Calculated properties

With r2SCAN, we obtain for Y3Rh7Pt2 in R-3m a width of the energy range where the principal components of Re ε differ in sign of 0.00 eV and a mean imaginary part of the interband dielectric function from 800 to 2500 nm of 66.

With r2SCAN, we obtain for Mg₃RhAu in #63 a width of the energy range where the principal components of Re ε differ in sign of 0.00 eV and a mean imaginary part of the interband dielectric function from 800 to 2500 nm of 30.

Calculations on Ca₂PdZn₃Ga₄ in #115 with r2SCAN yield a width of the energy range where the principal components of Re ε differ in sign of 0.00 eV and a mean imaginary part of the interband dielectric function from 800 to 2500 nm of 31.

Calculations on YbNiSn in #62 with r2SCAN yield a width of the energy range where the principal components of Re ε differ in sign of 0.00 eV and a mean imaginary part of the interband dielectric function from 800 to 2500 nm of 34.

With r2SCAN, we obtain for Ba₄YZn₅ in #123 a width of the energy range where the principal components of Re ε differ in sign of 0.00 eV and a mean imaginary part of the interband dielectric function from 800 to 2500 nm of 29.

With r2SCAN, we obtain for Y3TiNi8 in R3m a width of the energy range where the principal components of Re ε differ in sign of 0.00 eV and a mean imaginary part of the interband dielectric function from 800 to 2500 nm of 59.

With r2SCAN, we obtain for Ca₂Au₄In₃ in #64 a width of the energy range where the principal components of Re ε differ in sign of 0.00 eV and a mean imaginary part of the interband dielectric function from 800 to 2500 nm of 55.

Calculations on ScIr₂Al₂ in #127 with r2SCAN yield a width of the energy range where the principal components of Re ε differ in sign of 0.00 eV and a mean imaginary part of the interband dielectric function from 800 to 2500 nm of 35.

Calculations on La₃AuGa₂ in #123 with r2SCAN yield a width of the energy range where the principal components of Re ε differ in sign of 0.00 eV and a mean imaginary part of the interband dielectric function from 800 to 2500 nm of 38.

Calculations on Ba₂AgAl₂ in #15 with r2SCAN yield a width of the energy range where the principal components of Re ε differ in sign of 0.00 eV and a mean imaginary part of the interband dielectric function from 800 to 2500 nm of 25.

Calculations on ordered Sc₂Sn₀.₅Ge₀.₅C in #187 with r2SCAN yield a width of the energy range where the principal components of Re ε differ in sign of 0.44 eV and a mean imaginary part of the interband dielectric function from 800 to 2500 nm of 9.3.

With r2SCAN, we obtain for Zr₆NbZn in #69 a width of the energy range where the principal components of Re ε differ in sign of 0.00 eV and a mean imaginary part of the interband dielectric function from 800 to 2500 nm of 60.

With r2SCAN, we obtain for Ni₄Cu₂Zn₃ in #12 a width of the energy range where the principal components of Re ε differ in sign of 0.00 eV and a mean imaginary part of the interband dielectric function from 800 to 2500 nm of 33.

Calculations on SrMgAg2Zn2 in P-3m1 with r2SCAN yield a width of the energy range where the principal components of Re ε differ in sign of 0.20 eV and a mean imaginary part of the interband dielectric function from 800 to 2500 nm of 21.

Calculations on SrRuGe3 in I4mm with r2SCAN yield a width of the energy range where the principal components of Re ε differ in sign of 0.00 eV and a mean imaginary part of the interband dielectric function from 800 to 2500 nm of 38.

With r2SCAN, we obtain for LaRh₂Zn₄ in #136 a width of the energy range where the principal components of Re ε differ in sign of 0.00 eV and a mean imaginary part of the interband dielectric function from 800 to 2500 nm of 37.

Calculations on NiCu₂Zn₅ in #139 with r2SCAN yield a width of the energy range where the principal components of Re ε differ in sign of 0.00 eV and a mean imaginary part of the interband dielectric function from 800 to 2500 nm of 15.

With r2SCAN, we obtain for Y₈CN₃S₄ in #166 a width of the energy range where the principal components of Re ε differ in sign of 0.00 eV and a mean imaginary part of the interband dielectric function from 800 to 2500 nm of 2.0.

Calculations on YRh₃Ga₂ in #191 with r2SCAN yield a width of the energy range where the principal components of Re ε differ in sign of 0.00 eV and a mean imaginary part of the interband dielectric function from 800 to 2500 nm of 40.

Calculations on CaMgZn in Pbcm with r2SCAN yield a width of the energy range where the principal components of Re ε differ in sign of 0.00 eV and a mean imaginary part of the interband dielectric function from 800 to 2500 nm of 50.

With r2SCAN, we obtain for La₂AlGe₃ in #25 a width of the energy range where the principal components of Re ε differ in sign of 0.00 eV and a mean imaginary part of the interband dielectric function from 800 to 2500 nm of 50.

With r2SCAN, we obtain for CaYRhAg in #99 a width of the energy range where the principal components of Re ε differ in sign of 0.00 eV and a mean imaginary part of the interband dielectric function from 800 to 2500 nm of 27.

Calculations on Ba₂GaAsP in #59 with r²SCAN+rVV10 yield a width of the energy range where the principal components of Re ε differ in sign of 0.95 eV and a mean imaginary part of the interband dielectric function from 800 to 2500 nm of 2.8.

Calculations on Ca2Au2In3 in C2/m with r2SCAN yield a width of the energy range where the principal components of Re ε differ in sign of 0.00 eV and a mean imaginary part of the interband dielectric function from 800 to 2500 nm of 41.

Calculations on La₂NiPt₃Ge₄ in #115 with r2SCAN yield a width of the energy range where the principal components of Re ε differ in sign of 0.00 eV and a mean imaginary part of the interband dielectric function from 800 to 2500 nm of 34.

With r2SCAN, we obtain for SrPt2SnSb in P21/m a width of the energy range where the principal components of Re ε differ in sign of 0.00 eV and a mean imaginary part of the interband dielectric function from 800 to 2500 nm of 35.

Calculations on PtAuSe₄ in #12 with r²SCAN+rVV10 yield a width of the energy range where the principal components of Re ε differ in sign of 0.00 eV and a mean imaginary part of the interband dielectric function from 800 to 2500 nm of 44.

Calculations on La₄Y₃ScS₈ in #166 with r2SCAN yield a width of the energy range where the principal components of Re ε differ in sign of 0.00 eV and a mean imaginary part of the interband dielectric function from 800 to 2500 nm of 8.1.

With r2SCAN, we obtain for HfTa₂Nb₃ in #123 a width of the energy range where the principal components of Re ε differ in sign of 0.00 eV and a mean imaginary part of the interband dielectric function from 800 to 2500 nm of 35.

Calculations on PtSbTe₄ in #10 with r²SCAN+rVV10 yield a width of the energy range where the principal components of Re ε differ in sign of 0.00 eV and a mean imaginary part of the interband dielectric function from 800 to 2500 nm of 40.

Calculations on Sc₆RuIr₅ in #65 with r2SCAN yield a width of the energy range where the principal components of Re ε differ in sign of 0.00 eV and a mean imaginary part of the interband dielectric function from 800 to 2500 nm of 48.

With r2SCAN, we obtain for Ca₃LaAl₈ in #160 a width of the energy range where the principal components of Re ε differ in sign of 0.00 eV and a mean imaginary part of the interband dielectric function from 800 to 2500 nm of 42.